Simulation summary

CrIrGa2 (space group Fm-3m)
functional: DFT (PBEsol)
unit-cell volume: 218.9 Å³
number of atoms in the cell: 16
volume per atom: 13.68 Å³

Mg5Ga3 (space group Cmmm)
functional: DFT (r2SCAN)
unit-cell volume (16 atoms): 310.1 Å³

LaMgPb (space group P-62m)
functional: DFT (r2SCAN)
unit-cell volume: 265.6 Å³
number of formula units Z: 3
volume per atom: 29.51 Å³

ScRh3O6 (space group Pc)
functional: DFT (r2SCAN)
unit-cell volume: 217.0 Å³
number of atoms in the cell: 20

calcite-type InBO₃
functional: r2SCANh
unit-cell volume (hexagonal axes, Z = 6): 312.0 Å³

C₈H₁₅N₃O₂S (space group P-1)
functional: r2SCAN+rVV10
unit-cell volume: 500.0 Å³
number of atoms in the cell: 58

Ba₂PdS (space group P4/mmm)
functional: DFT (r2SCAN)
unit-cell volume: 133.4 Å³
number of formula units Z: 1

zinc-blende AlP (space group F-43m)
functional: DFT (PBEsol)
unit-cell volume: 163.8 Å³
number of formula units Z: 4

Sc2InGaN4 (space group Pmmm)
functional: DFT (r2SCAN)
unit-cell volume: 90.62 Å³
number of formula units Z: 1
volume per atom: 11.33 Å³

TaSi₅C₄Ge₂ (space group P3m1)
functional: DFT (PBEsol)
unit-cell volume (12 atoms): 160.8 Å³

Pr₈YGa (space group P4/mmm)
functional: DFT (PBEsol)
unit-cell volume: 319.8 Å³
number of formula units Z: 1

Ga₆As₃PSb₂ (space group P1)
functional: PBEsol+D3
unit-cell volume (12 atoms): 289.1 Å³

MgBe7Si8N16 (space group P1)
functional: hybrid DFT (HSE06)
unit-cell volume (Z = 1): 274.2 Å³

BaCuZn₂ (space group R3m)
functional: r2SCAN+SOC
unit-cell volume (hexagonal axes): 281.6 Å³
number of atoms in the cell: 12

Ga₂GeSiO₇ (space group Cm)
functional: DFT (PBEsol)
unit-cell volume (Z = 2): 238.6 Å³

K2Al2S3Te (space group C2)
functional: hybrid DFT (HSE06)
unit-cell volume (16 atoms): 453.1 Å³
volume per atom: 28.32 Å³

Hf₄ZrS₈Te₂ (space group P3m1)
functional: r2SCAN+rVV10
unit-cell volume: 360.4 Å³
number of formula units Z: 1

rutile WO₂ (space group P4₂/mnm)
functional: DFT (PBE)
unit-cell volume (Z = 2): 67.48 Å³

TmBN₂ (space group R-3m)
functional: DFT (r2SCAN)
unit-cell volume (hexagonal axes, 12 atoms): 160.8 Å³
volume per atom: 13.40 Å³

Fe₄Ni (space group I4/mmm)
functional: EAM (force field)
unit-cell volume: 114.4 Å³
number of atoms in the cell: 10
volume per atom: 11.44 Å³

Fe₂Ir₄GaAl (space group P4/mmm)
functional: DFT (LDA)
unit-cell volume: 104.3 Å³
number of formula units Z: 1

CaAg₂Ge₂ (space group I4/mmm)
functional: TM
unit-cell volume: 198.2 Å³
number of atoms in the cell: 10

geikielite (MgTiO₃) (space group R-3)
functional: hybrid DFT (HSE06)
unit-cell volume (hexagonal axes, Z = 6): 305.4 Å³

Mn₂GeSe₄ (space group I-42m)
functional: SevenNet-l3i5 (machine-learned potential)
remark: doubtful: it relaxed to a cell whose proportions differ from the given one's by over 8%
unit-cell volume (Z = 2): 383.8 Å³

Al2S3 (space group I41md)
functional: r2SCAN-L
unit-cell volume: 471.7 Å³
number of formula units Z: 4

ordered MoS₀.₂₅Se₁.₇₅ (space group Cm)
functional: r2SCAN+rVV10
unit-cell volume (24 atoms): 489.4 Å³

HfSeH2 (space group I4mm)
functional: PET-OMat-S (machine-learned potential)
unit-cell volume (Z = 2): 103.0 Å³

MgAl₃GeN₅ (space group Pmn2₁)
functional: DFT (r2SCAN)
unit-cell volume: 872.8 Å³
number of atoms in the cell: 80
volume per atom: 10.91 Å³

ordered Hg₀.₆Zn₀.₄S (space group Imm2)
functional: PET-MAD-S 1.6 (machine-learned potential)
unit-cell volume (20 atoms): 465.3 Å³

NbIr (space group Pnma)
functional: DFT (r2SCAN)
unit-cell volume: 257.4 Å³
number of atoms in the cell: 16
volume per atom: 16.09 Å³

Na₃Cl₂Br (space group P-6m2)
functional: revPBE+D3(BJ)
unit-cell volume (Z = 1): 141.7 Å³
volume per atom: 23.62 Å³

Mg₁₅Al (space group P-6m2)
functional: DFT (r2SCAN)
unit-cell volume: 353.3 Å³
number of atoms in the cell: 16
volume per atom: 22.08 Å³